DFT results

PET-OMat-S (machine-learned potential) run on LaMoNAs [P4/nmm] finished: lowest ω_opt(Γ) (< 0 if imaginary) = -59.04 cm-1
PET-OMAD-S (machine-learned potential) run on Tl2ZnSe4 [P-42m] finished: formation energy per atom = -0.3 eV per atom